Compound & Symmetry & Case & Functional & Remark & Result & expt. \\
\hline
La$_5$MgAl$_3$ & #193 & - & r2SCAN meta-GGA & - & V$_{zz}$ at the Mg nucleus -0.15 ×10²¹ V/m²; η$_Q$(Mg) 0.00; Mg quadrupolar coupling magnitude 0.726 MHz; highest NQR transition frequency for Mg 0.218 MHz; V$_{zz}$ at the Al nucleus 0.95 ×10²¹ V/m²; η$_Q$(Al) 0.30 & - \\
Mo$_2$P$_3$ & #187 & - & r2SCAN meta-GGA & - & ⟨ε$_2$^inter⟩ (800–2500 nm) 9.1 & - \\
(100) CaRhGa$_3$ surface & #107 & 8.4 Å film & HSE06 hybrid DFT & - & work function Φ 3.58 eV & - \\
Cs$_2$NaMnF$_6$ & #139 & - & HSE06 hybrid DFT & - & calculated smallest valence-to-conduction band separation at the same k-point 3.62 eV & - \\
Nb4CoGe & P4/mcc & - & r2SCAN meta-GGA & - & ρλ along the worst axis 22.1 ×10⁻¹⁶ Ω m² & - \\
β-MgCl2 & P-3m1 & at 600 K & r²SCAN+rVV10 & - & κ$_L$,a 4.9 W m⁻¹ K⁻¹; lattice contribution to the b-axis thermal conductivity 4.9 W m⁻¹ K⁻¹; lattice thermal conductivity along the c axis 0.70 W m⁻¹ K⁻¹ & - \\
antifluorite Li2S & Fm-3m & - & r2SCAN meta-GGA & - & hydrostatic pressure coefficient of the energy gap -14.4 meV/GPa; calculated band gap volume deformation potential 0.61 eV; calculated derivative of the smallest direct gap with respect to ln V -5.48 eV; modulus of hydrostatic compression 42.4 GPa & bulk modulus = 52 GPa \\
(001) tetragonal KBH$_4$ surface & - & 2 H termination above KB & r2SCAN meta-GGA & - & mean tensile surface stress (τ$_{11}$ + τ$_{22}$)/2 0.2 N/m & - \\
ThSe$_3$ & #11 & - & r²SCAN+rVV10 & - & shear elastic modulus 16.7 GPa; modulus of elasticity 42.6 GPa; Poisson ratio (ν) 0.28; density ρ 6.70 g/cm³; modulus of hydrostatic compression 28.6 GPa; universal elastic anisotropy index 1.4 & density = 6.77 g/cm³ (ZrSe3 type, X-ray density from lattice parameters, X-ray diffraction) \\
SiN & #58 & at 8 GPa & HSE06 hybrid DFT & - & calculated VBM–CBM gap 2.66 eV & - \\
amorphous Ni76Mo14N10 & - & - & r2SCAN meta-GGA & a learned potential made the glass; some cells are partly ordered; this method failed its lab check & lattice thermal conductivity at 300 K 0.85 W m⁻¹ K⁻¹ & - \\
Rb$_3$CaAs$_2$O$_6$ & #164 & - & r2SCAN meta-GGA & - & shortest As–O distance 1.73 Å; shortest Ca–O distance 2.35 Å; shortest Rb–O distance 2.96 Å & - \\
RbSm$_2$CuS$_4$ & #63 & - & r2SCAN meta-GGA & 4f levels left out & energy above the convex hull 0.0 meV per atom; density ρ 4.89 g/cm³ & - \\
AgFe$_2$Br$_6$Cl$_2$ & #2 & - & HSE06 hybrid DFT & - & calculated VBM–CBM gap 1.06 eV & - \\
CdSnBr$_4$ & #12 & - & r²SCAN+rVV10 shifted to the HSE06 gap & - & principal refractive index at 589 nm (axis close to the bc-plane normal) 2.23; index of refraction for b-polarized light (589 nm) 2.30; n(589 nm) at 7° from c 2.34 & - \\
ordered Ta$_{0.8}$Nb$_{0.2}$ & #87 & - & r2SCAN meta-GGA & - & spectral extent of optical hyperbolicity 0.00 eV; ⟨ε$_2$^inter⟩ (800–2500 nm) 13 & - \\
VSb$_3$S$_6$ & #63 & - & r²SCAN+rVV10 & - & heat of formation -0.38 eV/atom & - \\
CuBiSF$_2$ & #63 & - & HSEsol & - & electron effective mass m* 0.50 m₀ & - \\
FePd$_4$In & #12 & - & r2SCAN meta-GGA & - & shear elastic modulus 40.6 GPa; modulus of elasticity 112 GPa; Poisson ratio (ν) 0.38; density ρ 10.8 g/cm³; modulus of hydrostatic compression 160 GPa; universal elastic anisotropy index 3.5 & - \\
In$_3$AuO$_6$ & #2 & - & MACE-MPA-0 (machine-learned potential) & - & heat of formation -1.32 eV/atom & - \\
Ca3Cu2O4Br2 & I4/mmm & - & r²SCAN+rVV10 & - & ratio of bulk to shear moduli (K/G) 1.43; speed of sound (longitudinal) 4.96 km/s; transverse acoustic velocity 2.98 km/s; Debye velocity 3.30 km/s; Θ$_D$ 393 K; minimal lattice thermal conductivity (k$_{min}$) 0.97 W m⁻¹ K⁻¹ & - \\
Pr2(HPO3)3·H2O & P21/c & Hf on Pr's site, site 4e at 0.09 0.21 0.46 & r²SCAN with HSE06 band edges & - & ZPL energy for hole capture by the -3 charge state 5.73 eV; relaxation energy for hole capture in charge state -3 1.33 eV; average vibrational quantum for hole capture by a center of charge -3 91 meV; classical hole capture barrier (q = -3) 3.63 eV; photoluminescence peak energy for radiative recombination of a valence-band hole with the defect in charge state -3 4.40 eV; free-to-bound emission linewidth at 300 K (hole capture in charge state -3) 0.84 eV & - \\
sillenite Bi$_{12}$SiO$_{20}$ & - & Pb at the Bi position & r²SCAN with HSE06 band edges & further charges may be stable & (−1/+1) charge transition level above the VBM 0.89 eV; (−1/+1) charge transition level below the CBM 2.72 eV & - \\
FrCo3O6 & C2/m & - & r²SCAN+U & - & electron DOS effective mass 16 m₀; N$_C$ (300 K) 1.5e+21 cm^-3; energy of the next same-spin conduction band above the lowest conduction band 0.16 eV; effective hole mass 3.1 m₀; valence band DOS mass 5.2 m₀; effective valence band density of states (300 K) 2.9e+20 cm^-3 & - \\